Formula  Symmetry  Functional  Result
monoclinic HfTe₃  P2₁/m  r²SCAN+rVV10  ħω_p (largest principal component) 5.76 eV; average in-plane plasma frequency 4.39 eV
hexagonal PrPdIn  P6̄2m  r²SCAN+rVV10  ħω_p (largest principal component) 4.32 eV; largest minus smallest principal plasma frequency 1.33 eV
orthorhombic YZn₁₀Al₂  Immm  r²SCAN+rVV10  ħω_p (largest principal component) 6.16 eV; largest minus smallest principal plasma frequency 1.51 eV
In2MoS2  P-6m2  r²SCAN+rVV10  ħω_p (largest principal component) 6.19 eV; largest minus smallest principal plasma frequency 5.70 eV
hexagonal BaAuGe  P6₃/mmc  r²SCAN+rVV10  ħω_p (largest principal component) 5.23 eV; largest minus smallest principal plasma frequency 3.55 eV